formula	symmetry	case	functional	remark	result
LiRb2BS3	C2, monoclinic	-	r²SCAN with spin–orbit coupling	-	spin splitting of the valence band 1 meV; conduction-band spin splitting 3 meV
C14H16ClNO2	P21	-	r²SCAN+rVV10	-	Cl NQCC (absolute value) 67.8 MHz; highest zero-field quadrupole resonance frequency of the Cl nuclei 34.0 MHz
Hf5O2N5	Cm, monoclinic	-	DFT-r2SCAN	-	mean atomic volume 12 A^3/atom
GaZnAgCu	P4mm, tetragonal	-	DFT-r2SCAN	-	ρλ figure of merit along the worst transport axis 9.66 ×10⁻¹⁶ Ω m²
silicon diselenide (SiSe2)	P21/c, monoclinic	Al incorporated on the Si sublattice, site 4e at 0.36 0.2 0.36	r²SCAN+rVV10 with HSE06 band edges	further charges may be stable	(0/−1) level relative to the valence band maximum 0.88 eV; (0/−1) level's depth below the conduction band minimum 2.37 eV
Be2EuK2F8	R-3m, rhombohedral	-	DFT-HSE06	-	calculated electronic band gap 3.8 eV
AuTeI	P21/c, monoclinic	conduction electrons	r²SCAN with spin–orbit coupling	The undoped crystal's own electrons and holes change the coefficient by 10 μV/K or more up to 10¹⁹ per cm³ at 900 K, and the second set's often at heavier doping and lower temperature too. Those values hang on the gap, and on giving electrons and holes the same relaxation time. r2SCAN usually makes a gap too narrow. HSE06 gives these bands a gap of 1.15 eV	Seebeck coefficient at 900 K and a carrier concentration of 1e+18 cm⁻³ -221 μV/K; Seebeck coefficient at 900 K and a carrier concentration of 1e+19 cm⁻³ -494 μV/K; Seebeck coefficient at 900 K and a carrier concentration of 1e+20 cm⁻³ -347 μV/K; Seebeck coefficient at 900 K and a carrier concentration of 1e+21 cm⁻³ -154 μV/K
In3KCl4	P2/c, monoclinic	-	r²SCAN+rVV10	-	ΔE_hull 57 meV atom⁻¹; energy of cohesion 3.06 eV/atom; density 3.72 g/cm3
W3Ta5	Cmmm, orthorhombic	-	DFT-r2SCAN	-	average volume of tantalum atoms by Bader partitioning 15.6 Å^3; average volume of tungsten atoms by Bader partitioning 19.5 Å^3
potassium tetraperoxovanadate (K3V(O2)4)	I-42m, tetragonal	-	DFT-r2SCAN	-	electron polaron coupling constant α 11.8; Frohlich coupling strength for holes 12.7; average ħω_LO 29 meV
Al2MgTe3Se	P1, triclinic	-	GW (G₀W₀@r²SCAN)	-	calculated electronic band gap 3.5 eV
La2CrRu3P4	P-4m2	-	DFT-HSE06	doubtful: it includes the strain energy of another functional's geometry	formation energy from the elements -1.0 eV/atom